Computed values

Crystal & Symmetry & Theory & Result \\
\hline
Ba(O2)3 & C2/c & r2SCAN & mean linear CTE at 300 K 49.0 ×10⁻⁶ K⁻¹; thermodynamic Gruneisen parameter (300 K) 1.50; rate of pressure rise with temperature at constant volume at 300 K 3.1 MPa/K; volumetric expansion from zero-point vibrations relative to the static lattice 1.52 % of volume; average atomic volume at 300 K 17.06 Å³/atom; theoretical density at a temperature of 300 K 3.24 g cm⁻³ \\
trirutile O₆Ta₂V & - & r2SCAN+U & mean linear CTE at 300 K 4.1 ×10⁻⁶ K⁻¹; average linear CTE (300–1000 K) 5.2 ×10⁻⁶ K⁻¹; direction-averaged linear thermal expansivity at 300 K from a full quasi-harmonic calculation 4.2 ×10⁻⁶ K⁻¹; thermodynamic Gruneisen parameter (300 K) 0.93; rate of pressure rise with temperature at constant volume at 300 K 2.5 MPa/K; volumetric expansion from zero-point vibrations relative to the static lattice 0.50 % of volume \\
Co2B & I4/mcm & r2SCAN & mean linear CTE at 300 K 9.5 ×10⁻⁶ K⁻¹; average linear CTE (300–1000 K) 10.7 ×10⁻⁶ K⁻¹; direction-averaged linear thermal expansivity at 300 K from a full quasi-harmonic calculation 10.1 ×10⁻⁶ K⁻¹; thermal expansivity due to electrons -0.1 ×10⁻⁶ K⁻¹; thermodynamic Gruneisen parameter (300 K) 1.91; rate of pressure rise with temperature at constant volume at 300 K 7.7 MPa/K \\